First-principles data

| crystal | space group | system | functional | remark | result |
|---|---|---|---|---|---|
| ordered Hf₀.₂₅Ti₀.₇₅O₂ | P1̄, No. 2 | Cl atom occupying an O lattice site, site 2i at 0.42 0.63 0.65 | r2SCAN with HSE06 band edges | further charges may be stable | unpaired electron count at charge +1 0.00; unpaired electron count at charge 0 1 |
| Lu2Ge2O7 | P-1 | N on O's site, site 2i at 0.04 0.9 0.64 | r2SCAN with HSE06 band edges | - | unpaired electron count at charge +3 0.00; unpaired electron count at charge +2 1; unpaired electron count at charge +1 0.00; unpaired electron count at charge 0 1; unpaired electron count at charge -1 0.00 |
| CaGa₂Se₄ (calcium selenogallate) | I422, No. 97 | N atom occupying a Se lattice site | r2SCAN+rVV10 with HSE06 band edges | - | unpaired electron count at charge +1 0.00; unpaired electron count at charge 0 1; unpaired electron count at charge -1 0.00 |
| 2H-tungsten(IV) selenide | - | Si atom occupying a Se lattice site | r2SCAN+rVV10 with HSE06 band edges | - | unpaired electron count at charge 0 0.00; unpaired electron count at charge -1 1; unpaired electron count at charge -2 0.00 |
| AgNb₃O₈ | Ibam, No. 72 | interstitial H atom | r2SCAN with HSE06 band edges | further charges may be stable | unpaired electron count at charge +1 0.00; unpaired electron count at charge 0 1 |
| K₄Nb₈SiO₁₈(PO₄)₄ | P4̄m2, No. 115 | Nb self-interstitial | r2SCAN with HSE06 band edges | By its imaginary polar vibration the perfect crystal would distort at 0 K, and these numbers are for the undistorted form | unpaired electron count at charge +5 0.00; unpaired electron count at charge +4 1; unpaired electron count at charge +3 0.00; unpaired electron count at charge +1 0.00 |
| chalcopyrite magnesium silicon diphosphide | - | O atom occupying a P lattice site | r2SCAN with HSE06 band edges | - | unpaired electron count at charge +1 0.00; unpaired electron count at charge 0 1; unpaired electron count at charge -1 0.00 |
| orthorhombic perovskite barium metatitanate | - | O vacancy defect, site 4e at 0.5 0.24 0.27 | r2SCAN with HSE06 band edges | further charges may be stable; By its imaginary polar vibration the perfect crystal would distort at 0 K, and these numbers are for the undistorted form | unpaired electron count at charge +2 0.00; unpaired electron count at charge +1 1 |
| Mg₂B₂₄C | P4̄n2, No. 118 | Al atom occupying a C lattice site | r2SCAN with HSE06 band edges | further charges may be stable | unpaired electron count at charge +3 0.00; unpaired electron count at charge +1 0.00; unpaired electron count at charge 0 1; unpaired electron count at charge -1 0.00 |
| ordered Mg₀.₂Cd₀.₈Se | I4̄, No. 82 | Se antisite on the Cd site | r2SCAN+rVV10 with HSE06 band edges | - | unpaired electron count at charge +2 0.00; unpaired electron count at charge +1 1; unpaired electron count at charge 0 0.00; unpaired electron count at charge -1 1; unpaired electron count at charge -2 0.00 |
| CaZrV₂O₈ | I4̄m2, No. 119 | F atom occupying an O lattice site, site 8i at 0.32 0 0.06 | r2SCAN with HSE06 band edges | further charges may be stable | unpaired electron count at charge +1 0.00; unpaired electron count at charge 0 1 |
| Cu₂InAlS₄ | I4̄, No. 82 | Co atom occupying a Cu lattice site, site 2a at 0 0 0 | r2SCAN with HSE06 band edges | further charges may be stable | unpaired electron count at charge +1 3; unpaired electron count at charge 0 2 |
| Be₂Te₇Cl₆ | Pnnm, No. 58 | interstitial H atom | r2SCAN+rVV10 with HSE06 band edges | - | unpaired electron count at charge +1 0.00; unpaired electron count at charge 0 1; unpaired electron count at charge -1 0.00 |
| Cd4Te3Se | P-43m | Te on Cd's site | r2SCAN+rVV10 with HSE06 band edges | - | unpaired electron count at charge +2 0.00; unpaired electron count at charge +1 1; unpaired electron count at charge 0 0.00 |
| CdSe (cadmium(II) selenide) | P6₃mc, No. 186 | Cd vacancy defect, site 2b at 1/3 2/3 0.25 | r2SCAN+rVV10 with HSE06 band edges | further charges may be stable | unpaired electron count at charge +2 0.00; unpaired electron count at charge -1 1; unpaired electron count at charge -2 0.00 |
| Ba2MgGe2O7 | P-421m | La on Ba's site | r2SCAN with HSE06 band edges | - | unpaired electron count at charge +1 0.00; unpaired electron count at charge 0 1; unpaired electron count at charge -1 0.00 |